## NaMg2AlSeS3 (Cm)
hybrid DFT (HSE06) results
conventional cell volume (Z = 2): 376.8 Å³

## Fe2CuNaS4 (P-1)
DFT (r2SCAN) results
conventional cell volume (Z = 2): 323.5 Å³

## Hf2Co2Ni5 (C2/m)
DFT (r2SCAN) results
conventional cell volume: 226.1 Å³
number of formula units Z: 2
volume per atom: 12.56 Å³

## ZnSnPbSe3 (I4mm)
r2SCAN+SOC results
conventional cell volume (Z = 2): 314.6 Å³
volume per atom: 26.22 Å³

## Bi3RhMn (Cmmm)
DFT (r2SCAN) results
conventional cell volume: 518.6 Å³
number of formula units Z: 4

## ordered AlAs0.5P0.5 (P-4m2)
DFT (PBE) results
conventional cell volume (4 atoms): 90.05 Å³
volume per atom: 22.51 Å³

## CaMg23Zn8S32 (P-42m)
r2SCANh results
conventional cell volume: 1414 Å³
number of formula units Z: 1

## ZrFeSbO6 (P312)
DFT (r2SCAN) results
conventional cell volume (9 atoms): 104.1 Å³

## Ga3Ni2Li2 (R-3m)
DFT (r2SCAN) results
conventional cell volume (hexagonal axes): 306.6 Å³
number of atoms in the cell: 21

## ordered HfSi0.5Ge0.5 (C2/m)
DFT (PBEsol) results
conventional cell volume: 141.7 Å³
number of atoms in the cell: 8

## CdTlBr3 (Pnma)
PET-OMAD-S (machine-learned potential) results
conventional cell volume: 582.0 Å³
number of atoms in the cell: 20

## ordered Cd0.75Hg0.25Se (R3m)
Stillinger-Weber (force field) results
conventional cell volume (hexagonal axes, 24 atoms): 667.2 Å³

## AlZr6As2 (P-62m)
DFT (PBEsol) results
conventional cell volume (Z = 1): 177.9 Å³
volume per atom: 19.76 Å³

## ordered Cd0.5Hg0.5S (Cm)
DFT (PBEsol) results
conventional cell volume (16 atoms): 402.2 Å³

## ZnSnO3 (R32)
PBEsol+D3(BJ) results
conventional cell volume (hexagonal axes, 30 atoms): 341.2 Å³

## AlRuNb4N2 (P-6m2)
r2SCAN+D3(BJ)-ATM results
conventional cell volume: 110.9 Å³
number of atoms in the cell: 8
volume per atom: 13.86 Å³